Simulation summary

According to r²SCAN+U+rVV10, NiV₂F₁₂ [P1̄, triclinic] has a μ_Ni of 1.75 μB.
According to r²SCAN+rVV10, Fr2LiGdBr6 [Fm-3m] has a μ_Gd of 6.97 μB.
At the DFT-r2SCAN level, PuAgSn [P6₃/mmc, hexagonal] shows a μ_Pu of 5.32 μB.
At the DFT-r2SCAN level, Rb₂KCdF₆ [P1̄, triclinic] shows a μ_Cd of 0.21 μB.
At the r²SCAN+rVV10 level, LaEu₂SnN [P4/mmm, tetragonal] shows a μ_La of 0.07 μB, a μ_Eu of 6.61 μB, a μ_Sn of -0.13 μB and a μ_N of -0.17 μB.
At the DFT-r2SCAN level, AgCuSnF₆ [P3̄1c, trigonal] shows a μ_Cu of 0.06 μB.
According to DFT-r2SCAN, Ti₂Fe₅AlB₂ [P4/mbm, tetragonal] has a μ_Ti of -0.55 μB, a μ_Al of -0.04 μB and a μ_B of -0.10 μB.
According to DFT-r2SCAN, WFePt₆ [C2/m, monoclinic] has a μ_W of 0.03 μB and a μ_Fe of 3.53 μB.